Computed values

* AlRe2 in I4/mmm: r2SCAN+rVV10 total magnetic moment 0.00 μB per formula unit
* NaNpO2(CO3) in Pmn21: r2SCAN total magnetic moment 2.0 μB per formula unit
* ScVO4 in Cmcm: r2SCAN+U total magnetic moment 0.00 μB per formula unit
* CoCuNdP2 in I-4m2: PBEsol (remark: another spin order may be lower) total magnetic moment 3.14 μB per formula unit
* BiCrTe2 in R-3m: HSE06 total magnetic moment 0.00 μB per formula unit
* OsFeO4 in P21212: r2SCAN total magnetic moment 0.00 μB per formula unit
* NbGaCs2Se5 in C2: r2SCAN+rVV10 total magnetic moment 0.00 μB per formula unit
* cubic SrRuO3 in Pm-3m: r2SCAN (remark: doubtful) total magnetic moment 2.23 μB per formula unit